formula  symmetry  case  method  remark  result
alpha-silicon nitride  -  substitutional P impurity at the N site, Wyckoff position 6c at (0.0, 0.69, 0.04), growth conditions giving the defect its lowest formation energy  r2SCAN with HSE06 band edges  -  formation energy in the -2 charge state with the Fermi level at the valence band maximum 13.26 eV; formation energy in the -3 charge state with the Fermi level at the valence band maximum 19.71 eV; formation energy in the -4 charge state with the Fermi level at the valence band maximum 25.74 eV
Rb3Tl2I5  C2/m  Tl vacancy, in the growth that favours it most  r2SCAN+rVV10 with HSE06 band edges  further charges may be stable  formation energy in the 0 charge state with the Fermi level at the valence band maximum 1.52 eV; formation energy in the -1 charge state with the Fermi level at the valence band maximum 2.37 eV
rock-salt strontia  -  substitutional Cl impurity at the O site, growth conditions most conducive to defect formation  r2SCAN with HSE06 band edges  further charges may be stable  formation energy in the +1 charge state with the Fermi level at the valence band maximum -2.51 eV; formation energy in the 0 charge state with the Fermi level at the valence band maximum 2.27 eV
ordered CdSe₀.₂S₀.₈  R3m, no. 160  S self-interstitial, growth conditions most conducive to defect formation  r2SCAN+rVV10 with HSE06 band edges  -  formation energy in the +2 charge state with the Fermi level at the valence band maximum 1.35 eV; formation energy in the +1 charge state with the Fermi level at the valence band maximum 1.28 eV; formation energy in the 0 charge state with the Fermi level at the valence band maximum 1.58 eV
Ba₂DySbO₆  Fm-3m, no. 225  substitutional K impurity at the Ba site, growth conditions most conducive to defect formation  r2SCAN with HSE06 band edges  further charges may be stable  formation energy in the +1 charge state with the Fermi level at the valence band maximum 1.48 eV; formation energy in the 0 charge state with the Fermi level at the valence band maximum 1.20 eV; formation energy in the -1 charge state with the Fermi level at the valence band maximum 1.79 eV
MnP4  Cc  Se on P's site, site 4a at 0.2 0.25 0.44, in the growth that favours it most  r2SCAN with HSE06 band edges  further charges may be stable  formation energy in the +1 charge state with the Fermi level at the valence band maximum 0.31 eV; formation energy in the 0 charge state with the Fermi level at the valence band maximum 1.46 eV
Sr₂Al₂O₅  Ima2, no. 46  substitutional Dy impurity at the Sr site, growth conditions most conducive to defect formation  r2SCAN with HSE06 band edges  -  formation energy in the +1 charge state with the Fermi level at the valence band maximum -3.53 eV
Cu₂CdSnTe₂S₂  Fmm2, no. 42  substitutional Al impurity at the Sn site, growth conditions most conducive to defect formation  r2SCAN+rVV10 with HSE06 band edges  -  formation energy in the 0 charge state with the Fermi level at the valence band maximum 1.01 eV; formation energy in the -1 charge state with the Fermi level at the valence band maximum 1.04 eV